formula & space group & system & theory & conduction band minimum below the vacuum level [eV] \\
\hline
tetragonal Ga4 Mg1 Mn1 Se8 & P-4 & (102)-oriented surface, top layer Se, then MnGa2Se3, from the bulk band edges & HSE06 hybrid DFT & 3.85 \\
rhombohedral B6 Ba1 Li3 Na1 O12 & R-3 & (01-12)-oriented surface, top layer O, then B, from the bulk band edges & r2SCAN meta-GGA & -0.01 \\
orthorhombic Ba2 Ca1 O6 Pd3 & Fmmm & (001)-oriented surface, top layer half a plane of Ba, then 2 O, from the bulk band edges & HSE06 hybrid DFT & -0.13 \\
trigonal In1 La1 O6 Te1 & P-31c & (0001)-oriented surface, top layer half a plane of La, then 3 O, from the bulk band edges & HSE06 hybrid DFT & 1.30 \\